First-principles data

Compound & Space group & Method & Result \\
\hline
K$_{2}$CuSe$_{2}$O$_{8}$ & P-1 & r2SCAN+U & unit cell volume (Z = 1) 231.9 Å³ \\
MnNi5As & P4/mmm & r2SCAN+rVV10 & unit cell volume 83.09 Å³; number of atoms in the cell 7 \\
Cs2YbBrCl3 & Cmme & PBEsol & unit cell volume (28 atoms) 996.2 Å³ \\
Co5SiC2 & I4/mcm & PBE & unit cell volume (32 atoms) 294.1 Å³ \\
Ni$_{3}$PtGe$_{2}$Si$_{2}$ & Pm & PBEsol & unit cell volume (Z = 1) 106.1 Å³; volume per atom 13.27 Å³ \\
CaScAs & P4/nmm & MACE-MPA-0 (machine-learned potential) & unit cell volume (Z = 2) 141.2 Å³ \\
β′-AlTiNi$_{2}$ & - & PET-OMat-S (machine-learned potential) & unit cell volume (16 atoms) 204.0 Å³ \\
wurtzite-derived BeSiN$_{2}$ & - & r2SCAN+rVV10 & unit cell volume (16 atoms) 133.0 Å³ \\